Computed values

r2SCAN shifted to the HSE06 gap predicts that PdZnCuO4 (Imma) has a RI (long-wavelength limit) of 2.51, an electronic dielectric constant of 6.28, a 589 nm refractive index of 2.72, a long-wavelength birefringence of 0.068, a birefringence (λ = 589 nm) of 0.060 and a photon energy at which the direct absorption coefficient reaches 1 μm⁻¹ of 2.56 eV.